Simulation summary

AgAuCaCdMg (C2221) was studied in WC, where its density of states within about 0.2 eV of the Fermi energy equals 0.491 states/eV per atom.
CaNi2Zn2 (I4/mmm) was studied in AM05, where its density of states within about 0.2 eV of the Fermi energy equals 0.470 states/eV per atom.
Within SOGGA, Ba3NiN2O (P4/mmm) is found to have a density of states within about 0.2 eV of the Fermi energy of 0.356 states/eV per atom, a spin polarisation of the electronic states near the Fermi level of 11.08 % and a largest on-site spin moment of 0.814 μB.
AlCaNi2 (R-3m) (in the CaNi2Ga lattice) was studied in WC, where its density of states within about 0.2 eV of the Fermi energy equals 0.603 states/eV per atom and its average band velocity magnitude at E_F equals 4.603 10⁵ m/s.
Within HSE06 hybrid DFT, the (110) surface of NiRh4 (I4/m) (12.5 Å slab) is found to have a density of states within about 0.2 eV of the Fermi energy of 1.015 states/eV per atom.
CdNi8 (I4/mmm) was studied in SCAN+rVV10, where its density of states within about 0.2 eV of the Fermi energy equals 1.168 states/eV per atom, its spin polarisation of the electronic states near the Fermi level equals -72.86 % and its largest on-site spin moment equals 0.726 μB.
Within MS2, B4GaIn (Immm) is found to have a density of states within about 0.2 eV of the Fermi energy of 0.179 states/eV per atom.
CdPd2Zr (Fm-3m) was studied in sX-LDA, where its density of states within about 0.2 eV of the Fermi energy equals 0.646 states/eV per atom and its average band velocity magnitude at E_F equals 5.055 10⁵ m/s.
Within r2SCAN meta-GGA, Cu2P2Zr (P-3m1) (uniaxially strained by +4.5% along [0001]) is found to have a density of states within about 0.2 eV of the Fermi energy of 0.156 states/eV per atom, a strain energy E_s of 18.21 meV/atom and a tension-positive uniaxial stress of 8.255 GPa.
TiPt2Se3Te3 (P3m1) (on the lattice of HfPt2Se3Te3) was studied in optB88-vdW, where its density of states within about 0.2 eV of the Fermi energy equals 0.336 states/eV per atom.
Within DFT (PBEsol), Ir3Ni3W2 (P-6m2) is found to have a density of states within about 0.2 eV of the Fermi energy of 0.763 states/eV per atom.
Within HSE06 hybrid DFT, SnGe (Cm) is found to have a density of states within about 0.2 eV of the Fermi energy of 0.046 states/eV per atom.
A15 Zr3Au (Pm-3n) (-3% biaxial strain in the (110) plane, other dimensions held) was studied in r2SCAN meta-GGA, where its density of states within about 0.2 eV of the Fermi energy equals 0.931 states/eV per atom, its strain energy E_s equals 36.01 meV/atom and its average in-plane stress (tensile positive) equals -9.844 GPa.
Within DFT (PBEsol), the (100) surface of C4TaW2Zr (P21/m) (11.9 Å slab) is found to have a density of states within about 0.2 eV of the Fermi energy of 0.488 states/eV per atom.
Within AM05, Pd7Al (Fm-3m) (on the lattice of Ag7Al) is found to have a density of states within about 0.2 eV of the Fermi energy of 1.545 states/eV per atom.
Within AM05, CrNb5 (Cmmm) is found to have a density of states within about 0.2 eV of the Fermi energy of 1.270 states/eV per atom.
Within AM05, Cu2Sn3 (P-3m1) is found to have a density of states within about 0.2 eV of the Fermi energy of 0.393 states/eV per atom.
Within DFT (PBEsol), Co4Cr3Sn2 (P-3m1) (remark: not the ground state) is found to have a density of states within about 0.2 eV of the Fermi energy of 0.999 states/eV per atom, a spin polarisation of the electronic states near the Fermi level of 32.36 % and a largest on-site spin moment of 2.474 μB.
CoPt3GeSi3 (Pm) (-2.4% biaxial strain in the (010) plane) was studied in r2SCAN meta-GGA, where its density of states within about 0.2 eV of the Fermi energy equals 0.249 states/eV per atom, its strain energy E_s equals 14.51 meV/atom and its average in-plane stress (tensile positive) equals -6.732 GPa.
Se4Sn3Te2 (P-3m1) (uniaxially strained by +1.6% along [11-20]) was studied in DFT-LDA (remark: doubtful: it relaxed to a cell whose proportions differ from the given one's by over 8%), where its density of states within about 0.2 eV of the Fermi energy equals 0.301 states/eV per atom, its strain energy E_s equals 1.047 meV/atom and its tension-positive uniaxial stress equals 0.740 GPa.
ZnZr5 (P-62m) was studied in HSE06 hybrid DFT, where its density of states within about 0.2 eV of the Fermi energy equals 0.539 states/eV per atom.
ε1-Cu3Ge (Pmmn) was studied in WC, where its density of states within about 0.2 eV of the Fermi energy equals 0.278 states/eV per atom.
Within N12, hcp Cd (remark: doubtful: the k-mesh, or the interpolation on it, may be too coarse) is found to have a density of states within about 0.2 eV of the Fermi energy of 0.244 states/eV per atom and an average band velocity magnitude at E_F of 13.35 10⁵ m/s.
L12 Ni3Si (shear strain of +2.25% between the [110] and [001] directions) was studied in WC, where its density of states within about 0.2 eV of the Fermi energy equals 0.552 states/eV per atom, its average band velocity magnitude at E_F equals 1.513 10⁵ m/s, its strain energy E_s equals 2.659 meV/atom and its τ_shear equals 3.416 GPa.